## N2H4·H2O in P3121
r2SCAN+rVV10 shifted to the HSE06 gap results
direct absorption edge (α = 1 μm⁻¹): 6.85 eV
calculated absorption onset energy minus bandgap: 0.45 eV
direct absorption edge (α = 10 μm⁻¹): 7.54 eV
direct contribution to the absorption coefficient at 589 nm: 0.00 per μm
theoretical maximum power conversion efficiency of a 0.5 μm thick solar cell from direct absorption: 0.0 %